DFT results

With PET-OMAD-S (machine-learned potential), we obtain for In2Al2PAs3 in R3m, no. 160 a formation energy of -0.3 eV per atom. With PET-OMat-S (machine-learned potential), we obtain for WTi3Si3Ge in Pm, no. 6 a formation energy of -0.4 eV per atom. Calculations on KCa2La2Fe2TiSbO12 in P-1, no. 2 with r2SCAN yield a formation energy of -2.8 eV per atom. With HSE06, we obtain for PbZn3Se2Te2 in Pm a formation energy of -0.6 eV per atom. With r2SCAN, we obtain for Li2VTeO6 in Pnn2 a formation energy of -2.0 eV per atom. Calculations on AuSbS3 in Pbcm, no. 57 with r2SCAN+rVV10 yield a formation energy of -0.2 eV per atom. With PET-OMAD-S (machine-learned potential), we obtain for Li2MgHgBi2 in P-4m2, no. 115 a formation energy of -0.3 eV per atom. With r2SCAN, we obtain for FrSbTeO6 in Imma, no. 74 a formation energy of -1.5 eV per atom. Calculations on SrLaAgS2Se in Cmcm, no. 63 with PBEsol yield a formation energy of -1.6 eV per atom. With r2SCAN+D3(BJ)-ATM, we obtain for Cu2ZnI4 in I-42m, no. 121 a formation energy of -0.6 eV per atom. With r2SCAN, we obtain for Sc5Cu4Ga in P4/mmm a formation energy of -0.3 eV per atom. Experimentally, TaFe2 (P63/mmc) has a formation enthalpy of -57.8 kJ/mol. Calculations on TaFe2 in P63/mmc, no. 194 with PBEsol yield a formation energy of -0.3 eV per atom. With HSE06, we obtain for Rb2Na2Pb4Sb3As in Cm, no. 8 a formation energy of -0.3 eV per atom. Calculations on TiVGeSi3 in C2 with PBEsol yield a formation energy of -0.5 eV per atom. Calculations on TiVO3 in R3c with r2SCAN+U yield a formation energy of -2.9 eV per atom. With r2SCAN, we obtain for Sc2Ni9In in R-3m, no. 166 a formation energy of -0.3 eV per atom. With vdW-DF-C09, we obtain for Sn2Zn2SeTe3 in P3m1, no. 156 (remark: doubtful: it includes the strain energy of another functional's geometry) a formation energy of -0.1 eV per atom. Calculations on La5Sb3Br in P63/mcm, no. 193 with r2SCAN+rVV10 yield a formation energy of -1.5 eV per atom. Calculations on PdNiIn2Bi in P3m1, no. 156 with rSCAN (remark: doubtful: it includes the strain energy of another functional's geometry) yield a formation energy of -0.2 eV per atom. Calculations on Sc3Pt4Ge4 in Immm with r2SCAN yield a formation energy of -1.0 eV per atom. Calculations on YMgB4 in Cmmm with r2SCAN yield a formation energy of -0.5 eV per atom. As measured, LaN (Fm-3m) has a formation enthalpy of -71.5 kcal/mol (298 K). Calculations on lanthanum mononitride in P63/mmc, no. 194 with PET-OMat-S (machine-learned potential) yield a formation energy of -1.4 eV per atom. With r2SCAN, we obtain for Zr6ON2 in P-31m, no. 162 a formation energy of -1.6 eV per atom. Calculations on La3Pt3Al8 in C2/m with r2SCAN yield a formation energy of -0.9 eV per atom.